r2SCAN gives BaCN2 (R-3m) a highest polar longitudinal frequency of 2149 cm-1.
r2SCAN gives Zr$_3$Ni$_3$Sb$_4$ (I-43d) a highest polar longitudinal frequency of 271 cm-1.
r2SCAN gives KLiSO4 (P63) a highest polar longitudinal frequency of 1202 cm-1.
r2SCAN gives LaWO$_4$Cl (Pnma) a highest polar longitudinal frequency of 985 cm-1.
r²SCAN and HSE06 gives CuCrO$_4$ (copper(II) chromate) (C2/c) a highest polar longitudinal frequency of 1013 cm-1.
r2SCAN predicts that LiSrBO$_3$ (P2$_1$/c) has a highest polar longitudinal frequency of 1366 cm-1.
r2SCAN predicts that Na$_2$Cd(PO$_4$)F (Pnma) has a highest polar longitudinal frequency of 1126 cm-1.
r2SCAN predicts that Na(N$_2$H$_4$)$_2$(BH$_4$) (Cc) has a highest polar longitudinal frequency of 3501 cm-1.